Calculated properties

hexagonal TiReSe4 in P-6m2, no. 187 was studied in PBE+D3(BJ), where its cell volume (6 atoms) equals 121.5 Å³ and its volume per atom equals 20.25 Å³. tetragonal EuAs2O4I in P4/mmm, no. 123 was studied in MACE-MPA-0 (machine-learned potential), where its cell volume equals 125.5 Å³, its number of atoms in the cell equals 8 and its volume per atom equals 15.69 Å³. Within DFT (r2SCAN), Fe4Ir in R-3m is found to have a unit cell volume (hexagonal axes) of 187.8 Å³ and a number of atoms in the cell of 15. Within PBE+D3(BJ), PtAsBr in P3m1 is found to have a unit cell volume (Z = 1) of 65.86 Å³ and a volume per atom of 21.95 Å³. orthorhombic LiSr2CuAs2 in Pmmn, no. 59 was studied in r2SCAN+rVV10, where its volume of the unit cell equals 272.3 Å³, its number of formula units Z equals 2 and its volume per atom equals 22.69 Å³. tetragonal Nb2MoSi2 in P4/mbm, no. 127 was studied in DFT (r2SCAN), where its unit cell volume equals 153.2 Å³, its number of formula units Z equals 2 and its volume per atom equals 15.32 Å³. Within MS2, Cs2Cd3Te4 in Ibam is found to have a unit-cell volume of 1387 Å³ and a number of formula units Z of 4. Within B3LYP, monoclinic potassium triborate in P21/c, no. 14 is found to have a unit cell volume of 1356 Å³ and a number of atoms in the cell of 108.